Computed values

We ran r2SCAN meta-GGA on WFe3 (Cmcm, no. 63) and found that its volume of the unit cell is 201.9 Å³ and its number of formula units Z is 4.

We ran rev-vdW-DF2 on hcp Al (P63/mmc, no. 194) and found that its volume of the unit cell is 33.50 Å³ and its number of atoms in the cell is 2.

We ran MACE-MPA-0 (machine-learned potential) on Ca2Au4ZnGaIn2 (C222, no. 21) and found that its volume of the unit cell (20 atoms) is 452.6 Å³.

When RbGaH4 (F-43m) is calculated with DFT (PBEsol), the volume of the unit cell is 407.6 Å³ and the number of formula units Z is 4.

When ordered Zr0.5Ti0.5Si2 (Amm2, no. 38) is calculated with PET-OMat-S (machine-learned potential), the volume of the unit cell is 187.3 Å³, the number of atoms in the cell is 12 and the volume per atom is 15.61 Å³.

We ran r2SCAN meta-GGA on Sc3SeS2 (P63/mmc, no. 194) and found that its volume of the unit cell is 222.4 Å³, its number of formula units Z is 2 and its volume per atom is 18.53 Å³.

When W3TiC2Ge2 (P3m1, no. 156) is calculated with rMS-RPBEl, the volume of the unit cell is 106.0 Å³ and the number of formula units Z is 1.

When CuAgZnSiS4 (I-4, no. 82) is calculated with PET-OMAD-S (machine-learned potential), the volume of the unit cell (Z = 2) is 301.2 Å³.